Simulation summary

Ce4O4Se3 (C2/m) was studied in r2SCAN, where its bulk modulus equals 80.2 GPa. Within r2SCAN, Dy3Si2O6Cl5 (C2/m) is found to have a bulk modulus of 59.6 GPa. Y4GaSbS9 (Aea2) was studied in r2SCAN, where its bulk modulus equals 60.9 GPa. HfZr2Se6 (P-31m) was studied in r²SCAN+rVV10, where its bulk modulus equals 28.8 GPa. Within r2SCAN, m-Nb12O29 is found to have a bulk modulus of 169 GPa.